DFT results

Formula & Space group & Case & Theory & Remark & Result & experiment \\
\hline
hexagonal Ca2PdGe3 & P6/mmm & - & r2SCAN & - & electron phonon coupling lambda 0.28; three lowest branches share of lambda 16 %; superconducting temperature 0.00 K; superconducting temperature anisotropic 0.00 K; Sommerfeld coefficient with phonon enhancement 3.9 mJ/(K² mol of formula units); states of both spins at Fermi level 0.21 per eV per atom & - \\
monoclinic CaMgNbO4F & C2/c & - & HSE06 & - & theoretical band gap 6.35 eV & - \\
orthorhombic PbGa2O5 & Cmcm & - & a calculation of effective masses (r²SCAN on HSE06's structure, without spin-orbit coupling) & - & holes' distance to the next band at their edge 0.34 eV & - \\
hexagonal Pr12Re5C15 & P-62m & - & r2SCAN & - & colour CIELAB (L*) 71; colour CIELAB (a*) 0.00; colour CIELAB (b*) 0.00; colour CIELAB (C*) 0.00 & - \\
triclinic Al2SeSI2 & P-1 & - & r²SCAN+D3(BJ) & - & theoretical smallest direct gap 2.241 eV & - \\
rhombohedral Cu4SnP10 & R3m & - & r2SCAN & - & energy above hull 0.0 meV/atom; cohesive energy 3.69 eV/atom; density 4.18 g/cm³; formation energy with spin-orbit coupling -0.178 eV/atom & - \\
trigonal Mg3HgZn4Se8 & P3m1 & - & PET-MAD-S 1.6 (machine-learned potential) & - & lowest optical phonon at the zone centre (negative if imaginary) 19.30 cm⁻¹; mean lattice thermal conductivity at 300 K 3.509 W/(m K); lattice thermal conductivity across the c axis at 300 K 4.682 W/(m K); lattice thermal conductivity along the c axis at 300 K 1.161 W/(m K); mean lattice thermal conductivity at 300 K with a single isotope of each element 3.704 W/(m K) & - \\
rhombohedral YZnPO & R-3m & conduction-band electrons & HSE06 with spin–orbit coupling & - & highest power factor over relaxation time (300 K) 28 ×10¹⁰ W/(m K² s); highest power factor over relaxation time (600 K) 61 ×10¹⁰ W/(m K² s); highest power factor over relaxation time (900 K) 86 ×10¹⁰ W/(m K² s) & - \\
orthorhombic PbS & Pnma & conduction-band electrons & r²SCAN with spin–orbit coupling & The undoped crystal's own electrons and holes change the coefficient by 10 μV/K or more up to 10¹⁸ per cm³ at 900 K, and the second set's often at heavier doping and lower temperature too. Those values hang on the gap, and on giving electrons and holes the same relaxation time. r2SCAN usually makes a gap too narrow. HSE06 gives these bands a gap of 1.31 eV & highest power factor over relaxation time (300 K) 20 ×10¹⁰ W/(m K² s); highest power factor over relaxation time (600 K) 54 ×10¹⁰ W/(m K² s); highest power factor over relaxation time (900 K) 88 ×10¹⁰ W/(m K² s) & - \\
orthorhombic K2NaInSb2 & Cmce & - & r2SCAN & no self-trapped carrier was found & hole self-trapping energy 0.00 eV & - \\
Nb3Se4(10-10) (P63/m) on Ag2BaSnSe4(001) (I222) & - & - & r²SCAN+rVV10 & - & shortest distance across 2.55 Å; interface dipole -1.12 eV & - \\
monoclinic GaAl3PAs3 & Cm & -1.5% biaxial strain parallel to (010) & r2SCAN & - & volume 21.8 Å³ per atom & - \\
BaAsF & Cmcm & -1% biaxial strain in the (001) plane & r2SCAN & - & lowest optical phonon at the zone centre (negative if imaginary) 83.03 cm⁻¹ & - \\
Zn3Sc2O6 & R3m & - & PBEsol & - & lowest optical phonon at the zone centre (negative if imaginary) 61.84 cm⁻¹; mean electronic relative permittivity 4.545; mean lattice thermal conductivity at 300 K 9.680 W/(m K); lattice thermal conductivity across the c axis at 300 K 11.59 W/(m K); mean lattice thermal conductivity at 300 K with a single isotope of each element 9.939 W/(m K); long-wavelength refractive index (mean over directions) 2.132 & - \\
tetragonal Y2Cu4Ga3Si & P-4m2 & - & r2SCAN & - & electrons per atom (filled shells, Y 4d) 2.2; band centre from the Fermi level (filled shells, Y 4d) -2.43 eV; electrons per atom (filled shells, Cu 3d) 9.7; band centre from the Fermi level (filled shells, Cu 3d) -3.56 eV; electrons per atom (filled shells, Ga 4s) 1.2; band centre from the Fermi level (filled shells, Ga 4s) -6.75 eV & - \\
trigonal HgMg7S6Se2 & P3m1 & - & r²SCANh & - & theoretical smallest direct gap 2.380 eV & - \\
rhombohedral GaN & R3m & +1.6% (0001) biaxial strain, out-of-plane dimension fixed & HSE06 & - & theoretical smallest direct gap 2.795 eV & unstrained GaN (hexagonal, P63mc): band gap 3.44 eV (298 K) \\
pyrochlore FeF3 & - & temperature: 300 & Boltzmann equation in PET-OMat, on a structure that the potential relaxed and DFT didn't & without scattering by spins & mean lattice thermal conductivity at 300 K by the Boltzmann equation in a learned potential 4.81 W/(m K); lattice thermal conductivity in its best direction at 300 K by the Boltzmann equation in a learned potential 4.81 W/(m K); lattice thermal conductivity in its worst direction at 300 K by the Boltzmann equation in a learned potential 4.81 W/(m K); ratio of the best direction's lattice thermal conductivity to the worst's at 300 K by the Boltzmann equation in a learned potential 1.00; mean lattice thermal conductivity with one isotope of each element at 300 K by the Boltzmann equation in a learned potential 4.81 W/(m K); lattice thermal conductivity along a at 300 K by the Boltzmann equation in a learned potential 4.81 W/(m K) & - \\
trigonal MgInGaF6 & P312 & - & r2SCAN & - & electron mass (in the ab plane) 0.77 m_e; electron mass (along c) 0.89 m_e & - \\
chalcopyrite GaAlN2 & - & - & r2SCAN & - & rms displacement along one axis at 298 K (Ga) 0.057 Å; rms displacement along one axis at 298 K (Al) 0.057 Å; rms displacement along one axis at 298 K (N) 0.060 Å & - \\
orthorhombic MgHg2Se3 & Imm2 & - & r²SCAN+rVV10 and r²SCAN & - & largest shear thickness coupling k2 3.7 %; largest clamped film e31f 0.44 C/m²; largest harvesting figure 1.5 GPa & - \\
trigonal PbCd2SeTe2 & P3m1 & at p = 2 GPa & r2SCAN & - & hole mass (harmonic mean over directions) 0.362 m_e & - \\
tetragonal ScV2Ni9 & P4/mmm & - & r2SCAN & - & net moment 0.00 μB per atom & - \\
monoclinic HfTi2Ni2Pd2As4 & Pm & - & r2SCAN & - & electrons per atom (filled shells, Hf 5d) 3.0; band centre from the Fermi level (filled shells, Hf 5d) -3.38 eV; electrons per atom (filled shells, Ti 3d) 3.0; band centre from the Fermi level (filled shells, Ti 3d) -2.36 eV; electrons per atom (filled shells, Ni 3d) 8.9; band centre from the Fermi level (filled shells, Ni 3d) -2.25 eV & - \\
RhSi(111) (P213) on a Ca2SnO4(010) (Pbam) substrate & - & - & r²SCAN+rVV10 with HSE06 band edges & this method failed a lab check: a barrier's change between two metals on one substrate & electron barrier 1.45 eV; hole barrier 3.03 eV & - \\
La6PS5 & C2/m & - & r2SCAN & - & lattice constant a 7.244 Å; lattice constant b 12.56 Å; lattice constant c 7.239 Å; density 5.483 g/cm³; mean distance to the nearest neighbour 2.941 Å; mean distance from P to its 6 nearest neighbours 2.930 Å & - \\
monoclinic Hf2Ti2N3 & C2/m & - & r2SCAN & - & theoretical band gap with spin-orbit coupling 0.00 eV & - \\
NbPd9Cu2 & P4/mmm & - & r2SCAN & - & elastic constant (C11) 233 GPa; elastic constant (C12) 164 GPa; elastic constant (C13) 158 GPa; elastic constant (C33) 228 GPa; elastic constant (C44) 86.9 GPa; elastic constant (C66) 88.4 GPa & - \\
tetragonal SrGaAlS4 & P4/nbm & Ga_Sr center, at the defect's most favorable μ limit & r²SCAN with HSE06 band edges & further charges may be stable & formation energy with Fermi level in mid gap 1.47 eV & - \\
rhombohedral Ni2SnRuO6 & R-3m & - & r²SCAN+U+rVV10 & - & energy of formation -1.13 eV per atom & - \\
orthorhombic LaAg3Ga & Cmcm & - & r2SCAN & - & states at the Fermi level per eV per atom of its element (La 5d) 0.98; states at the Fermi level per eV per atom of its element (La 4f) 0.11; states at the Fermi level per eV per atom of its element (Ag 4d) 0.062; states at the Fermi level per eV per atom of its element (Ga 4s) 0.056; states at the Fermi level per eV per atom of its element (Ga 4p) 0.65 & - \\
CaNb2O4(100) (Pbcm) on Cu2ZnGeTe4(100) (I-4) & - & - & r²SCAN+rVV10 & - & work of separation 1.22 J/m²; shortest distance across 2.64 Å & - \\